Calculated properties

We ran r²SCAN on Ca<sub>3</sub>Y<sub>2</sub>GeS<sub>4</sub> (Cm, monoclinic) and found that its total magnetic moment per formula unit is 0.00 μB.

We ran v2-sregTM on Sn2V2STe7 (P3m1) (remark: another spin order may be lower) and found that its total magnetic moment per formula unit is 2.00 μB.

We ran r2SCAN+rVV10 on In<sub>2</sub>SeS<sub>2</sub> (Cm, monoclinic) and found that its total magnetic moment per formula unit is 0.00 μB.

We ran r2SCAN+U on KNa<sub>2</sub>CrF<sub>6</sub> (Fm-3m, cubic) and found that its total magnetic moment per formula unit is 3.0 μB.

We ran r2SCAN+rVV10 on HfIn<sub>2</sub>SiTe (P4/nmm, tetragonal) and found that its total magnetic moment per formula unit is 0.00 μB.

We ran HSEsol on Ba<sub>2</sub>SiTeS<sub>3</sub> (Pnma, orthorhombic) and found that its total magnetic moment per formula unit is 0.00 μB.

When ScGaO<sub>2</sub> (R3m, rhombohedral) is calculated with r²SCAN, the total magnetic moment per formula unit is 0.00 μB.

We ran r²SCAN on RbGd<sub>2</sub>CuS<sub>4</sub> (Cmcm, orthorhombic) and found that its total magnetic moment per formula unit is 0.00 μB.

We ran r²SCAN on FeNi<sub>2</sub>Pt (P4<sub>2</sub>/mmc, tetragonal) and found that its total magnetic moment per formula unit is 5.11 μB.

We ran r²SCAN on MnZnGe (P4/nmm) (remark: the magnetic order is undecided) and found that its total magnetic moment per formula unit is 3.3 μB.

We ran PBE on KMg<sub>4</sub>Sb<sub>3</sub> (R-3m, rhombohedral) and found that its total magnetic moment per formula unit is 0.00 μB.

When SrFeO<sub>2</sub> (P4/mmm, tetragonal) is calculated with PW91 (remark: other calculations of this phase find no net moment), the total magnetic moment per formula unit is 4.00 μB.

We ran PBEsol on Ti<sub>2</sub>CuGa (P4/mmm, tetragonal) and found that its total magnetic moment per formula unit is 0.00 μB.

We ran r2SCAN+rVV10 on CsVBr<sub>3</sub> (Pm-3m, cubic) and found that its total magnetic moment per formula unit is 0.00 μB.

We ran r2SCAN+U on NiCrO<sub>2</sub> (P2<sub>1</sub>/m, monoclinic) and found that its total magnetic moment per formula unit is 2.0 μB.

When Cu2MnNiF7 (Imma) is calculated with r²SCAN (remark: another spin order may be lower), the total magnetic moment per formula unit is 7.40 μB.